Computed values

Crystal & Space group & Case & Theory & Remark & Result \\
\hline
La6InTe5 & C2/m & - & r2SCAN+rVV10 & - & formation energy from the elements -1.65 eV atom⁻¹ \\
ordered Sn0.125Ge0.875Te & Fm-3m & - & HSE & - & calculated band gap 0.00 eV \\
(110)-oriented YScIn2N4 surface & P4mm & 4.7 Å thick film & HSE12s & - & calculated minimum direct band gap 1.769 eV \\
Li4CeSc3Se8 & R-3m & - & r²SCAN & - & fully spin-polarised energy range at the top of the valence band 1.47 eV; opposite-spin conduction band edge above the CBM 0.03 eV \\
amorphous Hf91La9 oxide & - & - & r2SCAN with HSE06's shift & a learned potential made the glass & calculated optical band gap Eg from the Tauc plot 5.545 eV; real part of the refractive index at 633 nm 2.088 \\
CaPO3 & P21/c & - & r2SCAN shifted to the HSE06 gap & - & b-axis refractive index at 589 nm 1.61; refractive index at 589 nm for light polarized nearly perpendicular to the ab plane 1.63; index of refraction at 589 nm along a principal axis tilted 10° from a 1.66 \\
(10-1)-oriented Ac2Ge2O7 surface & P21/c & - & r²SCAN & - & E_vac − E_VBM 6.54 eV \\
Na2HfGeO5 & P212121 & fluorine incorporated on the oxygen sublattice & the study of a defect in HSE06 (on r2SCAN+rVV10's structures) & - & defect acceptor ionization energy EA − EV calculated with HSE06 4.15 eV; deepest defect level from the nearest band edge (HSE06) 0.89 eV; dopant donor ionisation energy from the conduction-band edge calculated with HSE06 0.89 eV \\
Ta3Si & Pnma & - & r²SCAN & - & worst-axis ρ0λ 47.9 ×10⁻¹⁶ Ω m² \\
Cr(SeO3)2 & P21/c & - & r2SCAN+U & - & formation energy from the elements -1.25 eV atom⁻¹ \\
Hg2CrTa2Se6 & C2/m & - & r2SCAN+rVV10 & - & magnetic moment per atom 0.18 μ_B/atom \\
Ni3Ti3Te2O16 & Cm & - & r2SCAN+U & - & nickel 3d occupation number per atom 8.1; normalized first moment of the occupied Ni 3d projected density of states about the VBM -3.26 eV; titanium 3d occupation number per atom 1.9; normalized first moment of the occupied Ti 3d projected density of states about the VBM -3.70 eV; tellurium 5s occupation number per atom 0.7; normalized first moment of the occupied Te 5s projected density of states about the VBM -10.14 eV \\
Y4GeSe3 & Cmmm & - & r²SCAN & - & unscreened intraband plasma energy 4.41 eV; unscreened plasma energy (minimum over polarisation directions) 4.29 eV; lowest plasmon energy ħω_pl 16.63 eV; solar energy absorption of an opaque layer 56 %; fraction of daylight transmitted by a 10-nm-thick film 55 %; width of the hyperbolic region 0.00 eV \\
cubic perovskite BaPaO3 & - & - & r²SCAN & - & effective mass of electrons 0.61 m_0 \\
BaSnSi2O6 & Cmcm & - & r²SCAN & - & maximum phonon wavenumber 1193 1/cm; highest longitudinal-optic mode frequency at the Brillouin zone centre 1193 1/cm; phonon band centre 429 1/cm; Debye temperature from the first moment of the phonon density of states 823 K; largest phonon DOS gap 84 1/cm; zero-point energy correction 79.8 meV per atom \\
Ga4B2As5Sb & P3m1 & neutral As vacancy (site 1 of 5), 36-atom cell, from the pure elements & DFT-LDA & doubtful: it includes the strain energy of another functional's geometry & ΔEf 3.57 eV \\